First-principles data

* Na₈Ga₂O₇ [P2₁/c, No. 14], Ga monovacancy (V(Ga)), crystallographic site 4e at (0.19, 0.72, 0.15), synthesis conditions most favoring the defect: r²SCAN with HSE06 band edges (remark: further charges may be stable) formation energy with Fermi level at valence band top (charge +3) 1.16 eV, formation energy with Fermi level at valence band top (charge +2) 0.95 eV, formation energy with Fermi level at valence band top (charge +1) 1.57 eV, formation energy with Fermi level at valence band top (charge 0) 2.94 eV, formation energy with Fermi level at valence band top (charge -1) 4.92 eV, formation energy with Fermi level at valence band top (charge -2) 7.28 eV
* Bi₂S₆O₂₁ [P1̄, No. 2], Bi-site Pb (Pb(Bi)), Wyckoff position 2i (0.09, 0.09, 0.27), at the chemical potential limit that most favours the defect: r²SCAN+rVV10 with HSE06 band edges (remark: further charges may be stable) formation energy with Fermi level at valence band top (charge -1) 2.72 eV
* okayamalite (Ca₂SiB₂O₇), Ca-site Li (Li(Ca)), at the defect's most favorable μ limit: r²SCAN with HSE06 band edges (remark: further charges may be stable) formation energy with Fermi level at valence band top (charge +1) 2.21 eV, formation energy with Fermi level at valence band top (charge 0) 1.57 eV, formation energy with Fermi level at valence band top (charge -1) 3.58 eV
* Pb₂ZrTiO₆ [R3m, No. 160], Ta at an interstitial site (Taᵢ), at the defect's most favorable μ limit: r²SCAN with HSE06 band edges formation energy with Fermi level at valence band top (charge +4) -4.42 eV
* MgZn3S4 [I-42m], interstitial Zn, in the growth that favours it most: r²SCAN with HSE06 band edges formation energy with Fermi level at valence band top (charge +2) -1.76 eV, formation energy with Fermi level at valence band top (charge 0) 3.87 eV
* FeSi₄P₄ [P1, No. 1], P-site S (S(P)), Wyckoff position 1a at (0.16, 0.01, 0.31), chemical potentials most favourable to the defect: r²SCAN with HSE06 band edges formation energy with Fermi level at valence band top (charge +1) -0.25 eV, formation energy with Fermi level at valence band top (charge 0) 1.58 eV
* WZ InP, P antisite on the In site (P(In)), at the defect's most favorable μ limit: r²SCAN+rVV10 with HSE06 band edges formation energy with Fermi level at valence band top (charge +2) 0.29 eV, formation energy with Fermi level at valence band top (charge 0) 1.93 eV, formation energy with Fermi level at valence band top (charge -1) 3.61 eV, formation energy with Fermi level at valence band top (charge -2) 5.71 eV
* bulk Janus 3R-MoSeS, H at an interstitial site (Hᵢ), at the defect's most favorable μ limit: r²SCAN+rVV10 with HSE06 band edges (remark: further charges may be stable) formation energy with Fermi level at valence band top (charge +1) 1.18 eV, formation energy with Fermi level at valence band top (charge 0) 2.13 eV
* SrMg₂N₂ [P3̄m1, No. 164], Mg-site Fe (Fe(Mg)), at the defect's most favorable μ limit: r²SCAN with HSE06 band edges formation energy with Fermi level at valence band top (charge -2) 7.99 eV
* orthorhombic inverse perovskite Sr₃SiO, O-site F (F(O)), at the defect's most favorable μ limit: r²SCAN+rVV10 with HSE06 band edges formation energy with Fermi level at valence band top (charge +1) 0.02 eV, formation energy with Fermi level at valence band top (charge 0) 0.71 eV
* Al2Se3 [Cc], Si on Al's site, site 4a at 0 0.08 0, in the growth that favours it most: r²SCAN+rVV10 with HSE06 band edges formation energy with Fermi level at valence band top (charge +1) -0.58 eV, formation energy with Fermi level at valence band top (charge 0) 1.56 eV, formation energy with Fermi level at valence band top (charge -1) 3.34 eV, formation energy with Fermi level at valence band top (charge -2) 6.52 eV, formation energy with Fermi level at valence band top (charge -3) 9.88 eV
* Er₂MgSe₄ [Fd3̄m, No. 227], Er-site Ca (Ca(Er)), at the defect's most favorable μ limit: r²SCAN+rVV10 with HSE06 band edges (remark: further charges may be stable) formation energy with Fermi level at valence band top (charge 0) 1.33 eV, formation energy with Fermi level at valence band top (charge -1) 1.60 eV
* Zr₂Pt₂GaBi [I4̄2d, No. 122], Bi-site Sn (Sn(Bi)), at the defect's most favorable μ limit: r²SCAN with HSE06 band edges formation energy with Fermi level at valence band top (charge 0) 0.62 eV, formation energy with Fermi level at valence band top (charge -1) 0.66 eV
* Si₂(CN₂)N₂ [Aea2, No. 41], Ti at an interstitial site (Tiᵢ), at the chemical potentials of the host's decomposition phases: r²SCAN with HSE06 band edges formation energy with Fermi level at valence band top (charge +4) -0.16 eV, formation energy with Fermi level at valence band top (charge +2) -0.05 eV, formation energy with Fermi level at valence band top (charge +1) 1.98 eV, formation energy with Fermi level at valence band top (charge 0) 4.66 eV, formation energy with Fermi level at valence band top (charge -1) 8.40 eV
* Cu4CdZnSn2S8 [P-42m], Sn vacancy, site 1d at 0.5 0.5 0, in the growth that favours it most: r²SCAN with HSE06 band edges formation energy with Fermi level at valence band top (charge 0) 3.72 eV, formation energy with Fermi level at valence band top (charge -2) 5.66 eV, formation energy with Fermi level at valence band top (charge -4) 8.22 eV
* Y₂Te₃ [R3̄m, No. 166], Y-site Hf (Hf(Y)), at the defect's most favorable μ limit: r²SCAN+rVV10 with HSE06 band edges (remark: further charges may be stable) formation energy with Fermi level at valence band top (charge +1) -0.15 eV, formation energy with Fermi level at valence band top (charge 0) 1.29 eV